Within PET-OMAD-S (machine-learned potential), InNbO4 (P2/c, #13) is found to have a lowest optical phonon at the zone centre (negative if imaginary) of 113.5 cm⁻¹, a mean linear thermal expansion coefficient at 300 K of 3.870 10⁻⁶/K, a mean Grüneisen parameter at 300 K of 0.736, a heat capacity at constant pressure at 300 K of 115.68 J/(mol K) and an entropy at 298.15 K of 115.92 J/(mol K).
Within r2SCAN+rVV10, Y2SnTe4 (C2/m, #12) is found to have a vibrational entropy (50 K) of 60.9 J/(mol K), a vibrational entropy (100 K) of 145.6 J/(mol K), a vibrational entropy (200 K) of 254.8 J/(mol K), a vibrational entropy (298 K) of 322.0 J/(mol K), a vibrational entropy (600 K) of 443.1 J/(mol K) and a vibrational entropy (1000 K) of 532.0 J/(mol K).
Within r2SCAN+rVV10, a-C61Si33H6 (mass density 2.788 g cm⁻³) (remark: a learned potential made the glass) is found to have a vibrational entropy at 300 K of 1.009 k_B per atom and a zero-point energy of 128 meV/atom.
Within DFT-r2SCAN, Zr2Se3 (P-31c) is found to have an energy above hull of 23 meV/atom, a cohesive energy of 5.36 eV/atom, a states at Fermi level of 0.42 per eV per atom, an unenhanced Sommerfeld coefficient of 4.95 mJ/(mol K²) and a density of 5.87 g/cm³.
Within DFT-r2SCAN, La3PdGa3Ge2 (P-62m, #189) is found to have an energy above hull of 91 meV/atom, a cohesive energy of 4.39 eV/atom, a states at Fermi level of 0.40 per eV per atom, an unenhanced Sommerfeld coefficient of 8.46 mJ/(mol K²) and a density of 7.11 g/cm³.
CsCuRu2O8 (R-3, #148) was studied in DFT-r2SCAN, where its energy above hull equals 57 meV/atom, its cohesive energy equals 4.33 eV/atom, its states at Fermi level equals 0.25 per eV per atom, its unenhanced Sommerfeld coefficient equals 7.2 mJ/(mol K²) and its density equals 4.31 g/cm³.
In13Sn3 (Amm2, #38) was studied in DFT-r2SCAN, where its cohesive energy equals 2.52 eV/atom, its states at Fermi level equals 0.45 per eV per atom, its unenhanced Sommerfeld coefficient equals 17.0 mJ/(mol K²), its density equals 7.17 g/cm³ and its formation energy with spin-orbit coupling equals 0.036 eV/atom.
La2TiRh3As4 (P-4m2) was studied in DFT-r2SCAN, where its energy above hull equals 104 meV/atom, its cohesive energy equals 5.14 eV/atom, its states at Fermi level equals 0.28 per eV per atom, its unenhanced Sommerfeld coefficient equals 6.7 mJ/(mol K²) and its density equals 8.11 g/cm³.
A thin film exposing the (001) face of Rh2Ni3 (approximately 13 Å thick, {110} in cubic notation, with copper replacing the outermost nickel) was studied in PBEsol+DMFT, where its electronic heat capacity coefficient γ equals 32.405 mJ/(mol K²).
Within r2SCAN+rVV10, C12H22N2O2S2 (P-1, #2) is found to have a vibrational entropy (50 K) of 48 J/(mol K), a vibrational entropy (100 K) of 124 J/(mol K), a vibrational entropy (200 K) of 260 J/(mol K), a vibrational entropy (298 K) of 372 J/(mol K), a vibrational entropy (600 K) of 688 J/(mol K) and a vibrational entropy (1000 K) of 1024 J/(mol K).
Within PBEsol+DMFT, NiCu2Ru6 (Immm, #71) is found to have an electronic heat capacity coefficient γ of 21.429 mJ/(mol K²).
LiCe4S5 (I4/m) (element: Li) was studied in PBEsol, harmonic, at constant volume (remark: relaxed again to a volume 9% smaller than its try's), where its harmonic heat capacity at 298 K by PBEsol equals 231 J/(mol K).
Within DFT-r2SCAN, SrCaGa2Si2 (P6_3/mmc, #194) is found to have an energy above hull of 7 meV/atom, a cohesive energy of 3.69 eV/atom, a states at Fermi level of 0.34 per eV per atom, an unenhanced Sommerfeld coefficient of 4.80 mJ/(mol K²) and a density of 3.94 g/cm³.
NdMg3 (Fm-3m) was studied in r2SCAN+rVV10, harmonic, at constant volume, where its harmonic heat capacity at 298 K by r2SCAN equals 94.0 J/(mol K).
Within PBEsol+DMFT, Ni10AlGaAs2 (I4/mmm, #139) is found to have an electronic heat capacity coefficient γ of 6.57 mJ/(mol K²).
YAg3Te3 (R-3, #148) was studied in r2SCAN+rVV10, where its isochoric heat capacity (50 K) equals 101.5 J/(mol K), its isochoric heat capacity (100 K) equals 147.7 J/(mol K), its isochoric heat capacity (200 K) equals 167.3 J/(mol K), its isochoric heat capacity (298 K) equals 170.8 J/(mol K), its isochoric heat capacity (600 K) equals 173.6 J/(mol K) and its isochoric heat capacity (1000 K) equals 174.3 J/(mol K).
Within DFT-r2SCAN, CoNi3P2 (Ibam) is found to have an energy above hull of 58 meV/atom, a cohesive energy of 4.70 eV/atom, a states at Fermi level of 0.51 per eV per atom, an unenhanced Sommerfeld coefficient of 7.26 mJ/(mol K²) and a density of 7.43 g/cm³.
HfZr2TiO8 (Cmmm, #65) was studied in PET-OMAD-S (machine-learned potential), where its lowest optical phonon at the zone centre (negative if imaginary) equals 62.12 cm⁻¹, its mean linear thermal expansion coefficient at 300 K equals 5.130 10⁻⁶/K, its mean Grüneisen parameter at 300 K equals 1.172, its heat capacity at constant pressure at 300 K equals 234.8 J/(mol K) and its entropy at 298.15 K equals 235.6 J/(mol K).
Within PBEsol+DMFT, Co4GaAl3 (Pmmm) is found to have an electronic heat capacity coefficient γ of 9.800 mJ/(mol K²).
MgInAlF6 (P312, #149) was studied in DFT-r2SCAN, where its isochoric heat capacity (50 K) equals 44.1 J/(mol K), its isochoric heat capacity (100 K) equals 86.4 J/(mol K), its isochoric heat capacity (200 K) equals 149.4 J/(mol K), its isochoric heat capacity (298 K) equals 181.8 J/(mol K), its isochoric heat capacity (600 K) equals 211.5 J/(mol K) and its isochoric heat capacity (1000 K) equals 219.6 J/(mol K).
CaCo2PtSi2 (Imma, #74) was studied in DFT-r2SCAN, where its energy above hull equals 23 meV/atom, its cohesive energy equals 5.10 eV/atom, its states at Fermi level equals 0.17 per eV per atom, its unenhanced Sommerfeld coefficient equals 2.40 mJ/(mol K²), its density equals 7.85 g/cm³ and its formation energy with spin-orbit coupling equals -0.671 eV/atom.
Within PBEsol+DMFT, W2IrNi (Pmm2, #25) is found to have an electronic heat capacity coefficient γ of 6.540 mJ/(mol K²).
Ba3Hf2O7 (I4/mmm, #139) was studied in r2SCAN, harmonic, at constant volume, where its harmonic heat capacity at 298 K by r2SCAN equals 254 J/(mol K).
La5AuGa4Al15 (I4mm, #107) was studied in DFT-r2SCAN, where its energy above hull equals 2 meV/atom, its cohesive energy equals 4.05 eV/atom, its states at Fermi level equals 0.54 per eV per atom, its unenhanced Sommerfeld coefficient equals 31.5 mJ/(mol K²), its density equals 5.05 g/cm³ and its formation energy with spin-orbit coupling equals -0.524 eV/atom.